Computed values

r²SCAN run on O1 Zn1, substitutional F on the O site paired with substitutional Ag on the Zn site finished: association energy (positive if bound) for Ag_Zn^0 + F_O^+ → (Ag_Zn–F_O)^+ = 0.49 eV, association energy (positive if bound) for Ag_Zn^- + F_O^+ → (Ag_Zn–F_O)^0 = 0.88 eV
PBEsol+DMFT run on monoclinic Mn1 Se4 Sn1 in C2/m, 2D slab, thickness 1 layer finished: largest lasting magnetic moment of any d shell in the paramagnetic regime = 3.215 μB, instantaneous d-shell moment (maximum over sites) = 3.438 μB
r²SCAN+rVV10 run on monoclinic ordered Y3SbTe0.5Se1.5 in C2/m finished: Bader volume averaged over Y sites = 16.6 Å3, Bader volume averaged over Sb sites = 40.2 Å3, Bader volume averaged over Te sites = 39.5 Å3, Bader volume averaged over Se sites = 32.6 Å3
r²SCAN run on monoclinic C2 Na2 O4 in P2_1/c, T/K = 300 finished: lattice thermal conductivity κ_L of an individual 100 nm crystallite along the c axis = 1.4 W/(m·K)
PET-OMAD-S (machine-learned potential) run on hexagonal C2 Ga1 Si1 Zr4 in P-6m2 finished: VRH shear modulus G = 84.81 GPa, Young's modulus E in the Hill approximation = 209.9 GPa, C11 = 235.5 GPa, C12 = 74.68 GPa, C13 = 87.95 GPa, C33 = 229.0 GPa
r²SCAN run on tetragonal Co1 Ni2 Sb1 in P4/mmm finished: net magnetization = 0.5 μ_B/atom
r²SCAN+rVV10 run on orthorhombic V2B3 (010) on cubic HfN (100) finished: ideal work of separation (W_sep) = 2.78 J/m², minimum distance across the interface d_min = 2.20 angstrom, Φ(V2B3) − Φ(HfN) = 1.95 eV
LDA run on orthorhombic Ca1 Cd1 Cu4 O6 in Pmm2, under biaxial strain of +1.5% in the (100) plane finished: density of states within about 0.4 eV of the Fermi energy = 0.289 states/eV per atom
r²SCAN run on tetragonal Ba2 Hf1 O4 in I4/mmm, T/K = 600 finished: heat-carrier mean free path (median) = 9.3 nm, v_median of heat-carrying phonons = 2.7 km s⁻¹, median phonon scattering time for heat-carrying modes = 3.1 ps
r²SCAN run on tetragonal Pb1 Pd2 Sm2 in P4/mbm finished: free-carrier plasma frequency = 3.99 eV, rms band velocity at the Fermi level = 5.34 ×10⁵ m/s, ρ·λ = 17.6 ×10⁻¹⁶ Ω m², smallest principal plasma frequency = 3.44 eV, largest principal plasma frequency = 4.91 eV, resistivity–mean free path product along the best axis = 13.7 ×10⁻¹⁶ Ω m²
PBEsol+D3 run on rhombohedral Cd1 Cl6 Na2 Pb1 in R3, +1% axial strain in the [1-100] direction finished: volume = 25 Å3/atom
r²SCAN run on tetragonal Al1 Ca2 Zn1 in P4/mmm finished: width of the hyperbolic region = 0.00 eV, average interband ε₂ between 800 and 2500 nm = 22
r²SCAN+rVV10 run on C16H15IN2 in P-1 finished: effective mass of electrons = 4.20 mₑ
DD-RSH-CAM with spin-orbit coupling run on trigonal Nb6 O11 Sr3 in P-3m1 finished: computed E_gap = 1.7 eV
PBEsol run on orthorhombic C1 O1 Y3 in Fddd finished: logarithmically averaged phonon energy ħω_log = 25.3 meV, λ_ep⟨(ħω)²⟩ = 345 meV²
r²SCAN + spin-orbit coupling run on trigonal Ba1 Ga1 H1 Sn1 in P3m1, electrons in the conduction band (remark: The undoped crystal's own electrons and holes change the coefficient by 10 μV/K or more up to 10¹⁸ per cm³ at 900 K, and the second set's often at heavier doping and lower temperature too. Those values hang on the gap, and on giving electrons and holes the same relaxation time. r2SCAN usually makes a gap too narrow. HSE06 gives these bands a gap of 0.69 eV) finished: thermopower S with 1e+18 carriers/cm³ at 900 K = -292 μV/K, thermopower S with 1e+19 carriers/cm³ at 900 K = -362 μV/K, thermopower S with 1e+20 carriers/cm³ at 900 K = -228 μV/K, thermopower S with 1e+21 carriers/cm³ at 900 K = -97 μV/K
WC run on trigonal Ge4 Ru1 in P3_121 (remark: doubtful: it includes the strain energy of another functional's geometry) finished: E_form = -0.1 eV atom⁻¹
r²SCAN with HSE06 band edges run on Mg2SeS in R-3m, F on S's site, in the growth that favours it most finished: formation energy (E_F = E_g/2) = 0.48 eV
r²SCAN with HSE06 band edges run on hexagonal F1 La1 Se1 in P6_3/mmc, La self-interstitial, in the growth environment that most promotes this defect (remark: further charges may be stable) finished: formation energy (E_F = E_g/2) = 2.25 eV
WC run on HgTe in F-43m, -1.2% biaxial strain in the (001) plane finished: elastic strain energy = 1.359 meV per atom, average in-plane stress (tensile positive) = -0.504 GPa
HSE06 run on hexagonal Ca3 N3 W1 in P6_3/m finished: computed E_g (one spin channel) = 2.64 eV
HSE06 run on monoclinic Hg3 Mo1 O4 in C2/c finished: computed E_gap = 1.1 eV
r²SCAN run on rhombohedral O3 Si1 Zn1 in R32, -1.5% biaxial strain in (0001), no Poisson relaxation finished: effective mass of electrons = 0.35 mₑ
r²SCAN with HSE06 band edges run on CuInW2O8 in C2/c, Mg on In's site finished: (0/-) acceptor level above the valence band = 0.09 eV
r²SCAN with HSE06 band edges run on triclinic Ag2 As1 O6 V1 in P-1, Ag vacancy defect, 2i site at (0.11, 0.39, 0.21), under the growth conditions most favorable for the defect (remark: further charges may be stable) finished: formation energy E_f of the defect with charge 0 for a Fermi level at the top of the valence band = 1.19 eV, formation energy E_f of the defect with charge -1 for a Fermi level at the top of the valence band = 2.04 eV
r²SCAN+rVV10 run on monoclinic Cs1 P2 Sc1 Se7 in C2 finished: electron density-of-states effective mass = 0.84 mₑ, effective density of states in the conduction band at 300 K = 1.9e+19 cm⁻³, energy distance from the lowest conduction band to the next = 0.51 eV, hole mass = 2.4 mₑ, hole density-of-states effective mass = 3.4 mₑ, effective density of states for holes at T = 300 K = 1.6e+20 cm⁻³
r²SCAN run on rhombohedral Al3 In4 N4 Sb3 in R3m finished: E_form = -0.1 eV atom⁻¹
PBEsol+DMFT run on tetragonal La3 Mn1 N1 in P4/mmm finished: largest lasting magnetic moment of any d shell in the paramagnetic regime = 3.552 μB, instantaneous d-shell moment (maximum over sites) = 3.686 μB
r²SCAN run on tetragonal Ni1 Pt2 Ru2 in I4/mmm finished: Bader volume averaged over Ni sites = 9.9 Å3, Bader volume averaged over Ru sites = 13.1 Å3, Bader volume averaged over Pt sites = 16.2 Å3
r²SCAN run on NdIrP in I41md finished: N(E_F) with SOC = 0.61 per eV per atom
r²SCAN with HSE06 band edges run on NZP-type SrZr4(PO4)6, substitutional Nb on the Zr site, Wyckoff position 6c at (0, 0, 0.36) finished: number of unpaired electrons (q = +1) = 0.00, number of unpaired electrons (q = 0) = 1, number of unpaired electrons (q = -1) = 2, number of unpaired electrons (q = -2) = 3
HSE06 run on monoclinic Au1 Cu1 K2 S2 in C2/m finished: computed E_g^dir = 2.397 eV